DFT-r2SCAN predicts that orthorhombic Sr3Au4 (space group Immm) has an elastic constant (C11) of 61.8 GPa, an elastic constant (C12) of 38.6 GPa, an elastic constant (C13) of 27.0 GPa, an elastic constant (C22) of 76.5 GPa, an elastic constant (C23) of 43.3 GPa and an elastic constant (C33) of 85.9 GPa. DFT-r2SCAN predicts that orthorhombic NbCoNiRh (space group Pmmm) has a states at the Fermi level of 0.31 per eV per atom. HSE06+D3 gives a two-dimensional structure of rhombohedral LaH2I (space group R-3m) (1L) a cleavage energy of 0.2 J/m². r2SCAN+rVV10 gives Cs2Ag2TiTe4 (space group C222) an electrons per atom (filled shells, Cs 5p) of 6.0, a band centre from the valence band top (filled shells, Cs 5p) of -8.74 eV, an electrons per atom (filled shells, Ag 4d) of 9.9, a band centre from the valence band top (filled shells, Ag 4d) of -4.04 eV, an electrons per atom (filled shells, Ti 3d) of 2.8 and a band centre from the valence band top (filled shells, Ti 3d) of -1.75 eV. DFT-PBEsol predicts that Mn_Si (site 2 of 4) in 8H-carborundum (space group P6_3mc) (with 12.5% manganese) (remark: doubtful: the moment doesn't fit the electron count, so bands are partly filled on this k-mesh) has a calculated gap between filled and empty levels of 0.000 eV. DFT-r2SCAN gives hexagonal CrV4S8 (space group P6_3/mmc) a shear modulus of 61.9 GPa, a Young's modulus of 141 GPa, a Poisson ratio of 0.14, a density of 3.99 g/cm³, a hydrostatic bulk modulus of 64.9 GPa and a universal anisotropy index of 0.14. DFT-r2SCAN predicts that monoclinic La2Au2Al (space group C2/m) has a states at the Fermi level of 0.83 per eV per atom. SevenNet-l3i5+D3(BJ) (machine-learned potential) predicts that tetragonal SrNbNO2 (space group I4cm) (under uniaxial strain of +0.5% in the [110] direction) has a lowest optical phonon at the zone centre (negative if imaginary) of 102.1 cm⁻¹. DFT-r2SCAN predicts that tetragonal Sc3Hf2Si4 (space group P4_12_12) has a plasma frequency of 1.64 eV, a rms Fermi velocity of 1.77 ×10⁵ m/s, a resistivity times mean free path of 34.7 ×10⁻¹⁶ Ω m², a lowest plasma frequency of 0.91 eV, a highest plasma frequency of 1.90 eV and a resistivity times mean free path along best axis of 26.3 ×10⁻¹⁶ Ω m². DFT-HSE06 predicts that monoclinic Cs3NpF7 (space group Cm) has a calculated least direct gap of 4.27 eV. r2SCAN+rVV10 gives melt-quenched amorphous Ge30As6Te64 (remark: a learned potential made the glass) a harmonic heat capacity (500 K) of 0.228 J/(g K) and a harmonic heat capacity (600 K) of 0.229 J/(g K). r2SCAN with HSE06 band edges predicts that Tb on Pb's site in tetragonal PbTiO3 (space group P4mm) (in the growth that favours it most) (remark: further charges may be stable) has a formation energy with Fermi level at valence band top (charge +1) of -1.59 eV and a formation energy with Fermi level at valence band top (charge 0) of 1.42 eV.